With PET-OMat-S (machine-learned potential), we obtain for ordered Sn₀.₂₅Si₀.₇₅ (#160) a cell volume V (hexagonal axes) of 287.1 Å³ and a number of atoms in the cell of 12.
Calculations on La2Sb2O4I3Br (I4mm) with optB88-vdW yield a volume of the conventional unit cell of 592.9 Å³ and a number of formula units Z of 2.
Calculations on KCrSbO6 (P21/m) with DFT-r2SCAN yield a unit-cell volume of 303.5 Å³ and a number of atoms in the cell of 18.
With DFT-r2SCAN, we obtain for InCuO (C2/c) a volume of the unit cell of 434.3 Å³, a number of formula units Z of 8 and a volume per atom of 18.10 Å³.
With DFT-PBEsol, we obtain for marcasite MnSb₂ a unit cell volume of 124.3 Å³ and a number of formula units Z of 2.
Calculations on Ge₈SiC (#44) with GFN1-xTB (tight binding) yield a volume of the unit cell (20 atoms) of 431.6 Å³ and a volume per atom of 21.58 Å³.
With DFT-r2SCAN, we obtain for K₂Y₂B₂TeO₁₀ (#14) a volume of the unit cell (Z = 2) of 433.2 Å³.
With DFT (LDA), we obtain for HfTe (#129) a unit cell volume (4 atoms) of 91.13 Å³ and a volume per atom of 22.78 Å³.